First-principles data

## Ag₂In₂SeS₃ [No. 5]
r²SCAN with spin–orbit coupling results
remark: The undoped crystal's own electrons and holes change the coefficient by 10 μV/K or more up to 10¹⁹ per cm³ at 900 K, and the second set's often at heavier doping and lower temperature too. Those values hang on the gap, and on giving electrons and holes the same relaxation time. r2SCAN usually makes a gap too narrow. HSE06 gives these bands a gap of 1.36 eV
σ/τ at zero doping and T = 600 K: 0.0032 ×10¹⁸ per Ω m s
σ/τ at zero doping and T = 900 K: 0.070 ×10¹⁸ per Ω m s

## La₂HfN₂Se₂ [No. 139]
HSE06 with spin–orbit coupling results
intrinsic σ/τ along the a axis at 900 K: 0.00048 ×10¹⁸ per Ω m s
undoped electrical conductivity over relaxation time along the c axis at 900 K: 6.3e-05 ×10¹⁸ per Ω m s

## CaCu2P2 [I4/mmm]
r²SCAN with spin–orbit coupling results
remark: The undoped crystal's own electrons and holes change the coefficient by 10 μV/K or more up to 10²¹ per cm³ at 300 K, up to 10²¹ at 600 K and up to 10²¹ at 900 K, and the second set's often at heavier doping and lower temperature too. Those values, of which some even have their sign reversed, hang on the overlap, and on giving electrons and holes the same relaxation time. r2SCAN can close a real gap
σ/τ at zero doping and T = 300 K: 170 ×10¹⁸ per Ω m s
σ/τ at zero doping and T = 600 K: 170 ×10¹⁸ per Ω m s
σ/τ at zero doping and T = 900 K: 180 ×10¹⁸ per Ω m s

## HfPdSi [Pnma]
r²SCAN with spin–orbit coupling results
remark: The undoped crystal's own electrons and holes change the coefficient by 10 μV/K or more up to 10²⁰ per cm³ at 300 K, up to 10²¹ at 600 K and up to 10²¹ at 900 K, and the second set's often at heavier doping and lower temperature too. Those values, of which some even have their sign reversed, hang on the overlap, and on giving electrons and holes the same relaxation time. HSE06 gives these bands no gap
intrinsic σ/τ along the a axis at room temperature: 19 ×10¹⁸ per Ω m s
intrinsic σ/τ along the a axis at 600 K: 22 ×10¹⁸ per Ω m s
intrinsic σ/τ along the a axis at 900 K: 28 ×10¹⁸ per Ω m s
intrinsic b-axis conductivity normalised by the relaxation time τ at room temperature: 29 ×10¹⁸ per Ω m s
intrinsic b-axis conductivity normalised by the relaxation time τ at 600 K: 35 ×10¹⁸ per Ω m s
intrinsic b-axis conductivity normalised by the relaxation time τ at 900 K: 42 ×10¹⁸ per Ω m s

## Ca₄BiAsO [No. 107]
HSE06 with spin–orbit coupling results
intrinsic σ/τ along the a axis at 600 K: 1.4e-05 ×10¹⁸ per Ω m s
intrinsic σ/τ along the a axis at 900 K: 0.0017 ×10¹⁸ per Ω m s
undoped electrical conductivity over relaxation time along the c axis at 600 K: 2.2e-06 ×10¹⁸ per Ω m s
undoped electrical conductivity over relaxation time along the c axis at 900 K: 0.00028 ×10¹⁸ per Ω m s

## AgZn₂GaTe₄ [No. 121]
HSE06 with spin–orbit coupling results
intrinsic σ/τ along the a axis at 900 K: 0.00034 ×10¹⁸ per Ω m s
undoped electrical conductivity over relaxation time along the c axis at 900 K: 0.00034 ×10¹⁸ per Ω m s

## NaZn₄As₃ [No. 166]
HSE06 with spin–orbit coupling results
intrinsic σ/τ along the a axis at 600 K: 0.017 ×10¹⁸ per Ω m s
intrinsic σ/τ along the a axis at 900 K: 0.28 ×10¹⁸ per Ω m s
undoped electrical conductivity over relaxation time along the c axis at 600 K: 0.0057 ×10¹⁸ per Ω m s
undoped electrical conductivity over relaxation time along the c axis at 900 K: 0.083 ×10¹⁸ per Ω m s

## BiTeSe₃ [No. 11]
HSE06 with spin–orbit coupling results
σ/τ at zero doping and T = 300 K: 86 ×10¹⁸ per Ω m s
σ/τ at zero doping and T = 600 K: 87 ×10¹⁸ per Ω m s
σ/τ at zero doping and T = 900 K: 88 ×10¹⁸ per Ω m s

## Ag2ZnSiTe4 [I-4]
r²SCAN with spin–orbit coupling results
remark: The undoped crystal's own electrons and holes change the coefficient by 10 μV/K or more up to 10¹⁸ per cm³ at 900 K, and the second set's often at heavier doping and lower temperature too. Those values hang on the gap, and on giving electrons and holes the same relaxation time. r2SCAN usually makes a gap too narrow. HSE06 gives these bands a gap of 1.38 eV
intrinsic σ/τ along the a axis at 600 K: 0.00027 ×10¹⁸ per Ω m s
intrinsic σ/τ along the a axis at 900 K: 0.013 ×10¹⁸ per Ω m s
undoped electrical conductivity over relaxation time along the c axis at 600 K: 0.00026 ×10¹⁸ per Ω m s
undoped electrical conductivity over relaxation time along the c axis at 900 K: 0.011 ×10¹⁸ per Ω m s

## θ-tantalum nitride
r²SCAN with spin–orbit coupling results
remark: The undoped crystal's own electrons and holes change the coefficient by 10 μV/K or more up to 10¹⁹ per cm³ at 300 K, up to 10²⁰ at 600 K and up to 10²⁰ at 900 K, and the second set's often at heavier doping and lower temperature too. Those values hang on the overlap, and on giving electrons and holes the same relaxation time. r2SCAN can close a real gap. HSE06 gives these bands no gap
intrinsic σ/τ along the a axis at room temperature: 6.4 ×10¹⁸ per Ω m s
intrinsic σ/τ along the a axis at 600 K: 10 ×10¹⁸ per Ω m s
intrinsic σ/τ along the a axis at 900 K: 15 ×10¹⁸ per Ω m s
undoped electrical conductivity over relaxation time along the c axis at room temperature: 5.9 ×10¹⁸ per Ω m s
undoped electrical conductivity over relaxation time along the c axis at 600 K: 9.0 ×10¹⁸ per Ω m s
undoped electrical conductivity over relaxation time along the c axis at 900 K: 12 ×10¹⁸ per Ω m s

## CuMg₁₄AlO₁₆ [No. 123]
r²SCAN with spin–orbit coupling results
remark: The undoped crystal's own electrons and holes change the coefficient by 10 μV/K or more up to 10¹⁹ per cm³ at 900 K, and the second set's often at heavier doping and lower temperature too. Those values, of which some even have their sign reversed, hang on the gap, and on giving electrons and holes the same relaxation time. r2SCAN usually makes a gap too narrow. HSE06 gives these bands a gap of 2.36 eV
σ/τ at zero doping and T = 600 K: 0.00083 ×10¹⁸ per Ω m s
σ/τ at zero doping and T = 900 K: 0.029 ×10¹⁸ per Ω m s

## BaSb₂ [No. 11]
r²SCAN with spin–orbit coupling results
remark: The undoped crystal's own electrons and holes change the coefficient by 10 μV/K or more up to 10²⁰ per cm³ at 300 K, up to 10²⁰ at 600 K and up to 10²⁰ at 900 K, and the second set's often at heavier doping and lower temperature too. Those values, of which some even have their sign reversed, hang on the overlap, and on giving electrons and holes the same relaxation time. r2SCAN can close a real gap. HSE06 gives these bands no gap
σ/τ at zero doping and T = 300 K: 10 ×10¹⁸ per Ω m s
σ/τ at zero doping and T = 600 K: 14 ×10¹⁸ per Ω m s
σ/τ at zero doping and T = 900 K: 19 ×10¹⁸ per Ω m s

## Sr₂MgBi₂ [No. 36]
HSE06 with spin–orbit coupling results
undoped electrical conductivity over relaxation time along the c axis at room temperature: 9.9e-05 ×10¹⁸ per Ω m s
undoped electrical conductivity over relaxation time along the c axis at 600 K: 0.023 ×10¹⁸ per Ω m s
undoped electrical conductivity over relaxation time along the c axis at 900 K: 0.19 ×10¹⁸ per Ω m s

## Ba₂MgBi₂ [No. 72]
HSE06 with spin–orbit coupling results
undoped electrical conductivity over relaxation time along the c axis at room temperature: 0.00011 ×10¹⁸ per Ω m s
undoped electrical conductivity over relaxation time along the c axis at 600 K: 0.036 ×10¹⁸ per Ω m s
undoped electrical conductivity over relaxation time along the c axis at 900 K: 0.34 ×10¹⁸ per Ω m s

## ordered AlSb₀.₅As₀.₅ [No. 115]
HSE06 with spin–orbit coupling results
intrinsic σ/τ along the a axis at 600 K: 3.8e-05 ×10¹⁸ per Ω m s
intrinsic σ/τ along the a axis at 900 K: 0.0032 ×10¹⁸ per Ω m s
undoped electrical conductivity over relaxation time along the c axis at 600 K: 2.8e-05 ×10¹⁸ per Ω m s
undoped electrical conductivity over relaxation time along the c axis at 900 K: 0.0024 ×10¹⁸ per Ω m s

## half-Heusler titanium nickel tin
r²SCAN with spin–orbit coupling results
remark: The undoped crystal's own electrons and holes change the coefficient by 10 μV/K or more up to 10¹⁹ per cm³ at 600 K and up to 10²⁰ at 900 K, and the second set's often at heavier doping and lower temperature too. Those values, of which some even have their sign reversed, hang on the gap, and on giving electrons and holes the same relaxation time. HSE06 gives these bands a gap of 0.60 eV
σ/τ at zero doping and T = 300 K: 0.00020 ×10¹⁸ per Ω m s
σ/τ at zero doping and T = 600 K: 0.10 ×10¹⁸ per Ω m s
σ/τ at zero doping and T = 900 K: 0.99 ×10¹⁸ per Ω m s

## ZrPtSi [No. 62]
HSE06 with spin–orbit coupling results
intrinsic σ/τ along the a axis at room temperature: 14 ×10¹⁸ per Ω m s
intrinsic σ/τ along the a axis at 600 K: 16 ×10¹⁸ per Ω m s
intrinsic σ/τ along the a axis at 900 K: 19 ×10¹⁸ per Ω m s
intrinsic b-axis conductivity normalised by the relaxation time τ at room temperature: 30 ×10¹⁸ per Ω m s
intrinsic b-axis conductivity normalised by the relaxation time τ at 600 K: 36 ×10¹⁸ per Ω m s
intrinsic b-axis conductivity normalised by the relaxation time τ at 900 K: 44 ×10¹⁸ per Ω m s

## NaTlO₂ [No. 166]
r²SCAN with spin–orbit coupling results
remark: The undoped crystal's own electrons and holes change the coefficient by 10 μV/K or more up to 10¹⁹ per cm³ at 900 K, and the second set's often at heavier doping and lower temperature too. Those values hang on the gap, and on giving electrons and holes the same relaxation time. r2SCAN usually makes a gap too narrow. HSE06 gives these bands a gap of 1.80 eV
σ/τ at zero doping and T = 600 K: 0.00053 ×10¹⁸ per Ω m s
σ/τ at zero doping and T = 900 K: 0.030 ×10¹⁸ per Ω m s

## AgPSe3 [C2/m]
r²SCAN with spin–orbit coupling results
remark: The undoped crystal's own electrons and holes change the coefficient by 10 μV/K or more up to 10¹⁹ per cm³ at 900 K, and the second set's often at heavier doping and lower temperature too. Those values hang on the gap, and on giving electrons and holes the same relaxation time. r2SCAN usually makes a gap too narrow. HSE06 gives these bands a gap of 1.53 eV
largest principal value of the undoped σ/τ tensor at 600 K: 0.0016 ×10¹⁸ per Ω m s
largest principal value of the undoped σ/τ tensor at 900 K: 0.072 ×10¹⁸ per Ω m s
σ/τ (no doping, second principal direction, T = 600 K): 0.00081 ×10¹⁸ per Ω m s
σ/τ (no doping, second principal direction, T = 900 K): 0.033 ×10¹⁸ per Ω m s
smallest eigenvalue of the σ/τ tensor at zero doping and 600 K: 0.00074 ×10¹⁸ per Ω m s
smallest eigenvalue of the σ/τ tensor at zero doping and 900 K: 0.032 ×10¹⁸ per Ω m s

## HgCd₂S₃ [No. 36]
HSE06 with spin–orbit coupling results
σ/τ at zero doping and T = 900 K: 0.00030 ×10¹⁸ per Ω m s

## HgBeSe₂ [No. 122]
r²SCAN with spin–orbit coupling results
intrinsic σ/τ along the a axis at 900 K: 0.0018 ×10¹⁸ per Ω m s
undoped electrical conductivity over relaxation time along the c axis at 900 K: 0.0014 ×10¹⁸ per Ω m s

## ordered Cd₀.₅Zn₀.₅Te [No. 122]
HSE06 with spin–orbit coupling results
σ/τ at zero doping and T = 900 K: 0.00018 ×10¹⁸ per Ω m s

## ordered GaSb₀.₅P₀.₅ [No. 122]
r²SCAN with spin–orbit coupling results
remark: The undoped crystal's own electrons and holes change the coefficient by 10 μV/K or more up to 10¹⁸ per cm³ at 900 K, and the second set's often at heavier doping and lower temperature too. Those values hang on the gap, and on giving electrons and holes the same relaxation time. r2SCAN usually makes a gap too narrow. HSE06 gives these bands a gap of 1.53 eV
intrinsic σ/τ along the a axis at 600 K: 0.00014 ×10¹⁸ per Ω m s
intrinsic σ/τ along the a axis at 900 K: 0.011 ×10¹⁸ per Ω m s
undoped electrical conductivity over relaxation time along the c axis at 600 K: 0.00013 ×10¹⁸ per Ω m s
undoped electrical conductivity over relaxation time along the c axis at 900 K: 0.010 ×10¹⁸ per Ω m s

## Hg₂Ge₂AsP₃ [No. 5]
HSE06 with spin–orbit coupling results
largest principal value of the undoped σ/τ tensor at room temperature: 6.8e-05 ×10¹⁸ per Ω m s
largest principal value of the undoped σ/τ tensor at 600 K: 0.023 ×10¹⁸ per Ω m s
largest principal value of the undoped σ/τ tensor at 900 K: 0.21 ×10¹⁸ per Ω m s
σ/τ (no doping, second principal direction, T = 300 K): 4.3e-05 ×10¹⁸ per Ω m s
σ/τ (no doping, second principal direction, T = 600 K): 0.017 ×10¹⁸ per Ω m s
σ/τ (no doping, second principal direction, T = 900 K): 0.17 ×10¹⁸ per Ω m s